First-principles data

According to rev-vdW-DF2, Ti2Rh (I4/mmm) has a unit-cell volume (Z = 2) of 91.03 Å³ and a volume per atom of 15.17 Å³.

At the r²SCAN level, DyAuIn (P-62m) shows a unit-cell volume (9 atoms) of 203.2 Å³.

At the PBEsol+D3(BJ) level, LiAlO2 (P63/mmc) shows a unit-cell volume (Z = 2) of 78.14 Å³ and a volume per atom of 9.767 Å³.

According to LDA, ordered Cd0.75Zn0.25Se (R3m) has a unit-cell volume (hexagonal axes, 24 atoms) of 625.2 Å³.